1. SrRhSi in Pnma, #62: DFT-r2SCAN α_sol (flat surface) 49 %, LSPR quality factor −ε′/ε″ (λ = 633 nm) 0.15, optical reflectance for 633 nm light 50 %, visible light transmission (VLT) at 10 nm film thickness 37 %, ΔR between polarizations at 633 nm 15 points, mean imaginary relative permittivity ε″ due to interband transitions in the 800–2500 nm range 28.3
2. ThB2C in R-3m, #166: r2SCAN+rVV10 α_sol (flat surface) 51 %, LSPR quality factor −ε′/ε″ (λ = 633 nm) 0.00, optical reflectance for 633 nm light 48 %
3. Sc2Ga5Sn in P4/mmm, #123: DFT-r2SCAN α_sol (flat surface) 27 %, LSPR quality factor −ε′/ε″ (λ = 633 nm) 0.42, optical reflectance for 633 nm light 69 %, visible light transmission (VLT) at 10 nm film thickness 14 %, ΔR between polarizations at 633 nm 1 points, mean imaginary relative permittivity ε″ due to interband transitions in the 800–2500 nm range 39.2
4. AgSn4As4P in R-3m: DFT-r2SCAN α_sol (flat surface) 32 %, LSPR quality factor −ε′/ε″ (λ = 633 nm) 0.15, optical reflectance for 633 nm light 66 %, visible light transmission (VLT) at 10 nm film thickness 10 %, ΔR between polarizations at 633 nm 6 points, mean imaginary relative permittivity ε″ due to interband transitions in the 800–2500 nm range 29.1
5. InZr2NS2 in R-3m, #166: r2SCAN+rVV10 α_sol (flat surface) 42 %, LSPR quality factor −ε′/ε″ (λ = 633 nm) 0.00, optical reflectance for 633 nm light 61 %, visible light transmission (VLT) at 10 nm film thickness 42 %, ΔR between polarizations at 633 nm 26 points
6. Mg3NiPt2Sn3 in I-4m2, #119: DFT-r2SCAN α_sol (flat surface) 27 %, LSPR quality factor −ε′/ε″ (λ = 633 nm) 1.28, optical reflectance for 633 nm light 70 %, visible light transmission (VLT) at 10 nm film thickness 48 %, ΔR between polarizations at 633 nm 1 points, mean imaginary relative permittivity ε″ due to interband transitions in the 800–2500 nm range 24.9
7. Lu3ScS2Br4 in P3m1, #156: r2SCAN+rVV10 α_sol (flat surface) 50 %, LSPR quality factor −ε′/ε″ (λ = 633 nm) 0.00, optical reflectance for 633 nm light 47 %
8. TiNbN2 in R-3m, #166: DFT-r2SCAN α_sol (flat surface) 17 %, LSPR quality factor −ε′/ε″ (λ = 633 nm) 2.60, optical reflectance for 633 nm light 85 %, visible light transmission (VLT) at 10 nm film thickness 45 %, ΔR between polarizations at 633 nm 3 points, ratio of the second-largest to the largest principal plasma energy 1
9. MgCu2-type SrAl2: DFT-r2SCAN α_sol (flat surface) 35 %, LSPR quality factor −ε′/ε″ (λ = 532 nm) 0.25, optical reflectance for 532 nm light 52 %, visible light transmission (VLT) at 10 nm film thickness 30 %, ΔR between polarizations at 532 nm 0 points
10. ZrSb3 in Im-3m, #229: r2SCAN+rVV10 α_sol (flat surface) 31 %, LSPR quality factor −ε′/ε″ (λ = 532 nm) 0.54, optical reflectance for 532 nm light 62 %, visible light transmission (VLT) at 10 nm film thickness 25 %
11. ThSbN in P4/nmm: r2SCAN+rVV10 α_sol (flat surface) 44 %, LSPR quality factor −ε′/ε″ (λ = 633 nm) 0.30, optical reflectance for 633 nm light 59 %
12. Li2PdPt in R3m, #160: DFT-r2SCAN α_sol (flat surface) 37 %, LSPR quality factor −ε′/ε″ (λ = 800 nm) 1.31, optical reflectance for 800 nm light 62 %, visible light transmission (VLT) at 10 nm film thickness 50 %, ΔR between polarizations at 800 nm 60 points, ratio of the second-largest to the largest principal plasma energy 1